Simulation summary

According to LAK, zinc-blende SiGe (space group F-43m) has a volume of the unit cell of 177.2 Å³ and a number of formula units Z of 4.
At the MACE-MPA-0 (machine-learned potential) level, tetragonal CsRbCl2 (space group P4/mmm, No. 123) shows a volume of the unit cell (4 atoms) of 138.9 Å³.
At the PBEsol level, tetragonal AgO4I (space group I-42m, No. 121) shows a volume of the unit cell of 184.8 Å³ and a number of formula units Z of 2.
According to HSE06, tetragonal BaGa3Al (space group I4mm, No. 107) has a volume of the unit cell of 228.4 Å³ and a number of atoms in the cell of 10.
At the r2SCAN+U level, NiS2O7 (space group P21/c) shows a volume of the unit cell (40 atoms) of 568.4 Å³ and a volume per atom of 14.21 Å³.
At the r2SCAN+rVV10 level, cubic Hg3Se2Br2 (space group I2_13, No. 199) shows a volume of the unit cell of 814.5 Å³, a number of formula units Z of 4 and a volume per atom of 29.09 Å³.
According to HSE06, Mg2AgGaSe2S2 (space group Fmm2) has a volume of the unit cell (32 atoms) of 762.4 Å³.
According to HSE06, tetragonal Zr2RhNiCu2Al2 (space group P-4m2, No. 115) has a volume of the unit cell (Z = 1) of 119.9 Å³.
According to MACE-MPA-0 (machine-learned potential), cubic MgCoAl4O8 (space group F-43m, No. 216) has a volume of the unit cell (Z = 4) of 545.2 Å³ and a volume per atom of 9.736 Å³.
At the r2SCAN level, cubic Li3SF (space group Pm-3m, No. 221) shows a volume of the unit cell of 56.70 Å³, a number of atoms in the cell of 5 and a volume per atom of 11.34 Å³.
At the rVV10 level, TaNb2Se6H3 (space group Cm) shows a volume of the unit cell of 418.6 Å³, a number of atoms in the cell of 24 and a volume per atom of 17.44 Å³.
According to PBEsol, orthorhombic CrGe2SeS2 (space group Immm, No. 71) has a volume of the unit cell (Z = 2) of 222.1 Å³.
At the SevenNet-l3i5 (machine-learned potential) level, tetragonal BaCaMn2Bi4 (space group P4mm, No. 99) (remark: not the ground state) shows a volume of the unit cell of 240.1 Å³ and a number of formula units Z of 1.
According to PBEsol, tetragonal Hf4Pt4AlInSb2 (space group I-4, No. 82) has a volume of the unit cell (24 atoms) of 492.1 Å³ and a volume per atom of 20.50 Å³.
According to r2SCAN+SOC, rhombohedral Ta2CSn (space group R-3m, No. 166) has a volume of the unit cell (hexagonal axes) of 189.7 Å³ and a number of atoms in the cell of 12.
According to r2SCAN, rhombohedral CdZn3SiO6 (space group R3m, No. 160) has a volume of the unit cell (hexagonal axes) of 373.1 Å³ and a number of atoms in the cell of 33.
According to r2SCAN, orthorhombic Ag6InSn (space group Pmm2, No. 25) has a volume of the unit cell of 153.3 Å³ and a number of formula units Z of 1.
At the HSE06 level, tetragonal Re3Si4 (space group I4/mmm, No. 139) shows a volume of the unit cell (Z = 2) of 180.7 Å³ and a volume per atom of 12.91 Å³.
According to r2SCAN, tetragonal CaNi4Zn9 (space group I4/mcm, No. 140) has a volume of the unit cell of 796.3 Å³ and a number of formula units Z of 4.
At the MACE-MPA-0 (machine-learned potential) level, tetragonal Pb2TiSnO6 (space group I4mm, No. 107) shows a volume of the unit cell of 298.5 Å³, a number of atoms in the cell of 20 and a volume per atom of 14.92 Å³.
At the r2SCAN level, Pd2Si (space group I4/mmm) shows a volume of the unit cell (Z = 2) of 91.86 Å³ and a volume per atom of 15.31 Å³.
According to PBEsol, tetragonal IrAlO4 (space group P-42_1m, No. 113) has a volume of the unit cell of 117.2 Å³ and a number of formula units Z of 2.
According to SOGGA, Zr4Cu4Si3GeAs4 (space group I-42m) has a volume of the unit cell (32 atoms) of 501.5 Å³ and a volume per atom of 15.67 Å³.
At the r2SCAN level, hexagonal MgPbSSe (space group P-6m2, No. 187) shows a volume of the unit cell (8 atoms) of 188.1 Å³.